First-principles data

Compound & Space group & Functional & Highest polar longitudinal frequency [cm-1] \\
\hline
magnesium mercury sulfide MgHg$_2$S$_3$ & Cmc2$_1$ & r2SCAN and r2SCAN+rVV10 & 379 \\